First-principles data

Compound & Symmetry & Functional & Average interband ε₂ between 800 and 2500 nm \\
\hline
Ga2 Hf1 Ru1 & #11 & r²SCAN & 31 \\